| compound | space group | method | result |
|---|---|---|---|
| Se5Sn4Sr | Immm, No. 71 | DFT-PBEsol | VRH shear modulus G 25.35 GPa; Hill Young's modulus EH 65.60 GPa; Poisson's ratio (Voigt–Reuss–Hill average) 0.294; aggregate compressional wave velocity VP 3.856 km s⁻¹; transverse sound velocity vt of the polycrystalline aggregate 2.082 km s⁻¹; Debye temperature from elastic constants 230.1 K |
| AlMnSn | I4mm, No. 107 | DFT-PBEsol | VRH shear modulus G 89.61 GPa; Hill Young's modulus EH 220.8 GPa; elastic modulus C11 235.5 GPa; elastic modulus C12 83.94 GPa; elastic modulus C13 100.7 GPa |